With r2SCAN+rVV10, we obtain for La$_{6}$GaTe$_{5}$ [C2/m] a La-5d N(E$_{F}$) per eV per La atom of 0.72, a La-4f N(E$_{F}$) per eV per La atom of 0.13, a Ga-4s N(E$_{F}$) per eV per Ga atom of 0.003, a Ga-4p N(E$_{F}$) per eV per Ga atom of 0.26, a Te-5s N(E$_{F}$) per eV per Te atom of 0.003 and a Te-5p N(E$_{F}$) per eV per Te atom of 0.065. Calculations on ZrAu$_{3}$S$_{4}$ [P-43m] with r²SCAN yield a DOS near E$_{F}$ (about ±0.2 eV) of 0.888 states/eV per atom, a VRH shear modulus G of 12.65 GPa, an isotropic Young's modulus in the Voigt–Reuss–Hill (VRH) scheme of 33.04 GPa, an elastic stiffness coefficient c$_{11}$ of 63.64 GPa, an elastic stiffness coefficient c$_{12}$ of 10.64 GPa and an elastic stiffness coefficient c$_{44}$ of 7.33 GPa. With HSE06+D3, we obtain for K$_{7}$AsS$_{2}$ [Ibam] a calculated smallest valence-to-conduction band separation at the same k-point of 1.43 eV, a calculated energy gap including spin-orbit interaction of 1.40 eV, a D$_{calc}$ of 2.21 g/cm3 and a decomposition energy ΔE$_{d}$ (compound minus competing phases) of 22 meV atom⁻¹. With HSE, we obtain for Fe2CoPt2Ni [P4mm] (remark: doubtful: the cell isn't fully relaxed) a formation energy per atom of -0.40 eV atom⁻¹. With r2SCAN+rVV10, we obtain for HgSn$_{3}$SbP [P2$_{1}$/m] a Hg-5d N(E$_{F}$) per eV per Hg atom of 0.011, a Sn-5s N(E$_{F}$) per eV per Sn atom of 0.048, a Sn-5p N(E$_{F}$) per eV per Sn atom of 0.35, a Sb-5s N(E$_{F}$) per eV per Sb atom of 0.041, a Sb-5p N(E$_{F}$) per eV per Sb atom of 0.18 and a P-3p N(E$_{F}$) per eV per P atom of 0.15. Calculations on Bi4Ta2O11 [P-1] with Boltzmann equation in r2SCAN yield a Wigner coherence term as a fraction of the total lattice thermal conductivity at 300 K (r2SCAN, Boltzmann transport) of 50.65 %, a ratio of maximum to minimum directional lattice thermal conductivity at 300 K from the Boltzmann transport equation with the r2SCAN functional of 1.59, a smallest eigenvalue of the κ$_{L}$ tensor at 300 K (r2SCAN-BTE) of 1.20 W/(m K), a ⟨Γ/ω⟩ (phonon BTE, r2SCAN, 300 K) of 6.10 % and a r²SCAN-calculated mean κ$_{ph}$ at 300 K of 1.55 W/(m K). With r²SCAN, we obtain for Sr2Zn2Al [Immm] an ε″ (interband, 3 eV) of 6.5 and an ε″ (interband, 5 eV) of 4.1. With r²SCAN, we obtain for Mg$_{4}$B$_{6}$O$_{13}$ [I-43m] an effective e$_{33}$ along the optimum direction of 0.14 C m⁻², a highest longitudinal piezoelectric charge constant d of 0.7 pC/N, a maximum shear piezoelectric coefficient d of 1.3 pC/N, an abs(d$_{h}$) of 0.0 pC/N, a maximum longitudinal piezoelectric voltage coefficient of 12.5 mV m/N and a maximum thickness-mode electromechanical coupling coefficient k_t² of 0.1 %. Calculations on free carriers (electrons) in Ga$_{2}$SiS [I-42d] with r2SCAN with spin–orbit coupling yield a maximum PF/τ at 300 K of 20 ×10¹⁰ W/(m K² s), a maximum PF/τ at 600 K of 68 ×10¹⁰ W/(m K² s) and a maximum PF/τ at 900 K of 120 ×10¹⁰ W/(m K² s). With r2SCAN with HSE06 band edges, we obtain for Fe3Si on InP(110) (remark: this method failed a lab check: a barrier's change between two contacts on one III–V crystal; this method failed a lab check: a barrier's change between two nitrides or other such compounds on Si or Ge) an n-type SBH of 0.44 eV and a p-type SBH of 0.89 eV. Calculations on Pd$_{2}$Au$_{3}$Sn$_{2}$ [C2/m] with r²SCAN yield a resistivity–mean free path product along the worst axis of 15.7 ×10⁻¹⁶ Ω m². Calculations on NbVAu$_{2}$ [P4/mmm] (-1.5% biaxial strain in the (110) plane) with PET-OMat-S (machine-learned potential) (remark: without LO-TO splitting) yield an ω$_{max}$(Γ) of 193 cm-1. Calculations on Zr$_{2}$Ta$_{3}$Al [Cmmm] with HSE yield a cell volume per atom of 19.2 Å³/atom. With r2SCAN+rVV10, we obtain for Rb$_{2}$NaInCl$_{6}$ [P2$_{1}$/c] an average QTAIM atomic volume of Rb of 28.3 Å3, an average QTAIM atomic volume of Na of 8.7 Å3, an average QTAIM atomic volume of In of 13.3 Å3 and an average QTAIM atomic volume of Cl of 32.7 Å3. With r²SCAN, we obtain for Ag$_{2}$GeAsSe$_{4}$ [P1] an ε″ (interband, 3 eV) of 14 and an ε″ (interband, 5 eV) of 8.3. Calculations on Ag 3d core electrons in delafossite AgRhO$_{2}$ (reference: silver, in space group 225) with r²SCAN yield a BE relative to the VBM of 367.89 eV, a core-level shift of -0.41 eV, an initial-state shift of -0.81 eV and a final-state part of the XPS binding energy shift of 0.40 eV. Calculations on copper diphosphide [P2$_{1}$/c] with r2SCAN with spin–orbit coupling (remark: The undoped crystal's own electrons and holes change the coefficient by 10 μV/K or more up to 10¹⁸ per cm³ at 900 K, and the second set's often at heavier doping and lower temperature too. Those values hang on the gap, and on giving electrons and holes the same relaxation time. r2SCAN usually makes a gap too narrow. HSE06 gives these bands a gap of 1.52 eV) yield an intrinsic carrier density at 600 K of 1.1e+16 per cm³ and an intrinsic carrier density at 900 K of 5.7e+17 per cm³. With r2SCAN+rVV10, we obtain for monoclinic Br6K2RbTl3 [C2/m] a density of states effective mass for electrons of 0.45 m0, a N$_{C}$ (300 K) of 7.6e+18 per cm³, an energy separation between the two lowest conduction bands of 0.40 eV, an effective mass of holes of 2.9 m0, an effective hole mass for density of states calculations of 2.8 m0 and a N$_{V}$ (300 K) of 1.2e+20 per cm³. Calculations on ZrPdAuSn [F-43m] (on the lattice of ZrPdCuSn) with GGA-PBEsol yield a DOS near E$_{F}$ (about ±0.2 eV) of 0.352 states/eV per atom. Calculations on Sn$_{4}$AsSe$_{3}$ [I4/mmm] with r2SCAN+rVV10 yield an average QTAIM atomic volume of Sn of 23.0 Å3, an average QTAIM atomic volume of As of 27.7 Å3 and an average QTAIM atomic volume of Se of 28.9 Å3. With r2SCAN+rVV10 shifted to the HSE06 gap, we obtain for K$_{10}$O$_{3}$Br$_{4}$ [I4/mmm] a n(0) of 1.63, a high-frequency dielectric constant ε$_{∞}$ of 2.66, a refractive index at 589 nm of 1.70, a Δn (long-wavelength limit) of 0.010, a double refraction for 589 nm light of 0.001 and an absorption threshold for vertical transitions at α = 1 μm⁻¹ of 2.31 eV. With r²SCAN, we obtain for Ta$_{2}$CuZn$_{3}$ [P6$_{3}$/mmc] a Ta-5d N(E$_{F}$) per eV per Ta atom of 1.75, a Cu-3d N(E$_{F}$) per eV per Cu atom of 0.30 and a Zn-3d N(E$_{F}$) per eV per Zn atom of 0.027. With r2SCAN+U+rVV10, we obtain for K$_{2}$Tl$_{2}$MnCl$_{6}$ [C2/m] a CBM effective mass of 1.70 m0. Calculations on BaMgSiO4 [P63] with r²SCAN yield a stiffness coefficient c$_{11}$ of 128 GPa, a stiffness coefficient c$_{12}$ of 65.5 GPa, a stiffness coefficient c$_{13}$ of 48.8 GPa, a stiffness coefficient c$_{33}$ of 123 GPa and a stiffness coefficient c$_{44}$ of 38.1 GPa. With HSE, we obtain for the Sr 3d5/2 core level of Sr3ScRhO6 [R-3c] a BE relative to the VBM of 130.37 eV. With r2SCAN+rVV10, we obtain for Sr$_{3}$Ge$_{2}$As$_{4}$ [C2/c] a CBM effective mass of 0.52 m0. With HSE, we obtain for Rb$_{3}$NaNp$_{3}$S$_{8}$ [R-3m] a calculated E$_{gap}$ of 2.31 eV. With r²SCAN, we obtain for Sc3In [Pmmn] a V$_{zz}$ at the In nucleus of 4.38 ×10²¹ V/m², a η of the EFG at In of 0.30, a magnitude of the In quadrupole coupling constant of 81.7 MHz and a highest ν$_{NQR}$(In) of 13.5 MHz. Calculations on RuRh$_{2}$Pt$_{6}$ [C2/m] with r²SCAN yield a DOS at E$_{F}$ with SOC of 1.42 per eV per atom and a spin-orbit-corrected cohesive energy E$_{coh}$ of 5.28 eV atom⁻¹. Calculations on Fr2GaCl5 [I4mm] with HSE yield a calculated E$_{gap}$ of 4.90 eV. With r2SCAN with HSE06 band edges, we obtain for a missing silicon atom in chalcopyrite zinc silicon phosphide (remark: further charges may be stable) an E$_{ZPL}$ (electron capture, initial charge +1) of 1.14 eV, an E$_{rel}$ (e⁻ capture at q = +1) of 0.47 eV, an average phonon energy ⟨ħω⟩ for electron trapping at a defect of charge +1 of 28 meV, a lower limit of the Huang-Rhys parameter for electron capture at q = +1 of 16.7, a classical electron capture barrier ΔE$_{b}$ (initial charge +1) of 0.24 eV and a PL peak position for radiative electron capture by the +1 charge state of 0.67 eV. With r²SCAN, we obtain for YAuO$_{2}$ [P6$_{3}$/mmc] a cell volume per atom of 16.5 Å³/atom.